Computed values

formula  symmetry  case  method  remark  cleavage energy [J/m²]
rhombohedral Hf3S8Zr  R-3m  free-standing 2D crystal, 2-layer  rev-vdW-DF2  -  0.29
hexagonal SeTeZr  P63mc  free-standing 2D crystal, 5-layer  r²SCAN+D3(BJ)  -  0.34
monoclinic Sb2SeTe2  P21/m  free-standing 2D crystal, layer count 1  HSE06+D3  -  0.24
trigonal ClIPb  P3m1  free-standing 2D crystal, layer count 1  vdW-DF-cx  -  0.27
monoclinic AuPS2  Pm  free-standing 2D crystal, 3-layer  r²SCAN+D3(BJ)  -  0.40
ZrPtSe4  C2/m  sheet, 1 layer  HSE06+D3  -  0.25
tetragonal Hf2NbTe2  I4/mmm  free-standing 2D crystal, layer count 1  rev-vdW-DF2  doubtful  0.47
AsSe2  C2/m  sheet, 2 layers  MACE-MPA-0+D3(BJ) (machine-learned potential)  -  0.34
HfSn2Se6  R-3  sheet, 2 layers  r²SCAN+D3(BJ)  -  0.31
trigonal AlGaSSe  P3m1  free-standing 2D crystal, layer count 1  PET-OMAD-S+D3(BJ) (machine-learned potential)  -  0.46
monoclinic Ga2Se5  C2/m  free-standing 2D crystal, 2-layer  HSE06+D3  -  0.20
Bi2Sb4Se4Te5  Cm  sheet, 2 layers  r²SCAN+D3(BJ)  -  0.32
monoclinic Hf2PtSe4Te2  Cm  free-standing 2D crystal, layer count 1  HSE06+D3  -  0.27
GeO  Pmn21  sheet, 4 layers  r²SCAN+rVV10  -  0.45
orthorhombic BrCrSe  Pmmn  free-standing 2D crystal, 2-layer  rVV10  -  0.33
monoclinic HfS3TeZr  Pm  free-standing 2D crystal, 2-layer  r²SCAN+D3(BJ)  -  0.31